Calculated properties

[optB88-vdW] wurtzite cadmium selenide [P6₃mc] (remark: without LO-TO splitting): top zone-centre optical mode = 178 1/cm
[MACE-MPA-0 (machine-learned potential)] LaRhNiAl₂ [P4/nmm] (remark: without LO-TO splitting): top zone-centre optical mode = 301 1/cm